Computed values

crystal & symmetry & theory & remark & result \\
\hline
(001)-oriented ZnC4N2H14Cl4 surface & P2_1/c & band alignment in G0W0 (on r2SCAN's bands) & the crystal distorts in a learned potential & surface quasiparticle ionisation energy (IE) from G_0W_0 9.02 eV; surface electron affinity χ at the G_0W_0 level 2.23 eV \\
(100)-oriented Tl2ZrO3 surface & P2_1/m & band alignment in G0W0 (on r2SCAN's bands) & about 0.3 eV more on a face of like energy & surface quasiparticle ionisation energy (IE) from G_0W_0 5.74 eV; surface electron affinity χ at the G_0W_0 level 3.21 eV; G0W0 hole injection barrier from GaAs at the lowest-energy surface 0.00 eV; G0W0 barrier min(Φ_e, Φ_h) for injection from GaAs 0.00 eV \\